Computed values

At the r²SCAN+rVV10 level, amorphous Nb2O5–Ga2O3 (55 mol% Nb2O5, 45 mol% Ga2O3) (remark: a learned potential made the glass; this method failed its lab check; its conductivities tend to be low) shows a Allen-Feldman thermal conductivity at 300 K of 0.687 W/(m K) and a thermal diffusivity at 300 K of 0.329 mm²/s.
At the MACE-MPA-0 (machine-learned potential) level, B1 Ca1 N3 Sr2 (P4/mmm, #123) shows a shear modulus (Hill average) of 28.56 GPa, a Young's modulus (Hill average) of 76.03 GPa, an elastic constant C11 of 138.9 GPa, an elastic constant C12 of 38.52 GPa, an elastic constant C13 of 53.36 GPa and an elastic constant C33 of 107.9 GPa.
At the r²SCANh level, Zn8PbGe3Si4P16 (I-4) shows a computed band gap with spin-orbit coupling of 1.64 eV, a density of 4.08 g/cm³ and an energy above competing phases of 30 meV/atom.
According to r²SCAN, Ca2 Ga4 Pd5 (Fmmm, #69) has a states at the Fermi level of 0.39 per eV per atom.